{"formula": "LaIr2Ge2", "sg": "P4/nmm, No. 129", "xc": "PBEsol", "volume of the conventional unit cell [Å³]": 183.5, "number of atoms in the cell": 10, "volume per atom [Å³]": 18.35}
{"formula": "In4GaN2Sb3", "sg": "R3m, No. 160", "xc": "r2SCAN+D3(BJ)-ATM", "volume of the conventional unit cell (hexagonal axes, 30 atoms) [Å³]": 747.6, "volume per atom [Å³]": 24.92}